Calculated properties

[DFT (r2SCAN)] RuGe2 (No. 12): imaginary part of the interband dielectric function at 0.5 eV = 14, imaginary part of the interband dielectric function at 0.75 eV = 9.4, imaginary part of the interband dielectric function at 1 eV = 8.5, imaginary part of the interband dielectric function at 1.25 eV = 8.4, imaginary part of the interband dielectric function at 1.5 eV = 9.8, imaginary part of the interband dielectric function at 2 eV = 19
[DFT (r2SCAN)] SrPt2ZnAl (No. 119): imaginary part of the interband dielectric function at 0.5 eV = 51, imaginary part of the interband dielectric function at 0.75 eV = 36, imaginary part of the interband dielectric function at 1 eV = 25, imaginary part of the interband dielectric function at 1.25 eV = 23, imaginary part of the interband dielectric function at 1.5 eV = 19, imaginary part of the interband dielectric function at 2 eV = 14